Computed values

Crystal  Space group  Case  Theory  Result
LaSc2Au4Al  R-3m  -  r2SCAN meta-GGA  absorptive part of the interband relative permittivity at 0.5 eV 71; absorptive part of the interband relative permittivity at 0.75 eV 52; absorptive part of the interband relative permittivity at 1 eV 50; absorptive part of the interband relative permittivity at 1.25 eV 48; absorptive part of the interband relative permittivity at 1.5 eV 31; absorptive part of the interband relative permittivity at 2 eV 12
orthorhombic ScInZnSe₃  Cmcm  -1% (010) biaxial strain  PET-OMAD-S (machine-learned potential)  strain energy per atom 1.261 meV/atom; mean in-plane stress (negative in compression) -0.880 GPa
CaGa4S7  Pmn21  -  r2SCAN + spin-orbit coupling  valence-band spin splitting 1 meV; conduction-band spin splitting 0.00 meV
OsAsSe  P21/c  -  r2SCAN meta-GGA  mean net atomic charge of Os from Bader analysis 0.19 e; mean net atomic charge of As from Bader analysis 0.09 e; mean net atomic charge of Se from Bader analysis -0.27 e
monoclinic Y₂Pd₂Sn  C2/c  -  r2SCAN meta-GGA  volume-specific absorption cross-section σ_abs/V of a small sphere in H₂O (400–700 nm) 22 μm²/μm³; volume-specific absorption cross-section σ_abs/V of a small sphere in H₂O (700–1350 nm) 5.0 μm²/μm³
wurtzite zinc telluride  P6₃mc  at T = 300 K  r2SCAN+rVV10  median free path ℓ of the phonons that carry heat 330 nm; median v_g (heat carriers) 1.9 km/s; median τ of heat-carrying phonons 160 ps
Cu2InAlSeS3  P1  -  r2SCAN meta-GGA  ρ_calc 4.49 g/cm³; energy relative to competing phases 25 meV/atom; cohesive energy of the solid 3.91 eV per atom
tetragonal ThPt₂B₂C  I4/mmm  -  r2SCAN meta-GGA  color coordinate L* 69; a* (CIELAB colour) 4; b* 3; CIELAB chroma C* 5
La3Ir4Sn4  I-43m  -  r2SCAN meta-GGA  mean net atomic charge of La from Bader analysis 1.41 e; mean net atomic charge of Ir from Bader analysis -1.19 e; mean net atomic charge of Sn from Bader analysis 0.14 e
triclinic C₂H₇N₉O₃  P1̄  -  r2SCAN+rVV10  E above hull 389 meV/atom; cohesive energy of the solid 4.12 eV per atom; ρ_calc 1.87 g/cm³
orthorhombic MgV₂O₅  Cmcm  -  r2SCAN+U  band-gap shift per unit pressure -4.8 meV/GPa; calculated bandgap volume deformation potential α_V 0.52 eV; calculated volume deformation potential of the minimum direct band gap 0.45 eV; d ln μ/d ln V of the magnetic moment μ 0.28; bulk modulus of elasticity 108 GPa
orthorhombic ScTi₂N₂ (010) surface  Immm  film thickness 4.1 Å  r2SCAN meta-GGA  work function Φ 2.83 eV
sphalerite-type cadmium selenide  -  -3% axial strain in the [110] direction  r2SCAN meta-GGA  minimum optical phonon frequency ω_min at the Γ point (imaginary modes negative) 162.9 1/cm
4H-silicon carbide  -  complex formed by an As-on-Si substitution and an As-on-Si substitution (As_Si–As_Si)  r2SCAN meta-GGA  binding energy E_b for (As_Si-As_Si)•• formed from As_Si• + As_Si• (energy released on pairing) -0.47 eV
triclinic C₁₇H₁₅FO₃S  P1̄  -  r2SCAN+rVV10  m_e* 17.00 m₀
Ba3WO6  Fm-3m  -  r2SCAN meta-GGA  bulk modulus B 106 GPa